formula  symmetry  theory  result
Ni3CrSe4  P-43m  r²SCAN  distance to the convex hull 89 meV/atom; cohesive energy 3.84 eV atom⁻¹; DOS at the Fermi level 0.70 per eV per atom; γ_bare 13.12 mJ/(mol K²); volumetric mass density 5.76 g/cm³
Bi9Sb  Cm  r2SCAN+rVV10  distance to the convex hull 4 meV/atom; cohesive energy 2.57 eV atom⁻¹; DOS at the Fermi level 0.06 per eV per atom; γ_bare 1.5 mJ/(mol K²); volumetric mass density 9.47 g/cm³; formation energy per atom including spin-orbit coupling 0.005 eV atom⁻¹
FeCu2Ga3  P4/mmm  PBEsol+DMFT  Sommerfeld coefficient γ 3.858 mJ/(mol K²)
CaAlF5  P21/c  r²SCAN  CV,m at 50 K 21.7 J/(mol K); CV,m at 100 K 60.2 J/(mol K); CV,m at 200 K 113.4 J/(mol K); CV,m at 298 K 139.3 J/(mol K); CV,m at 600 K 163.8 J/(mol K); CV,m at 1000 K 170.8 J/(mol K)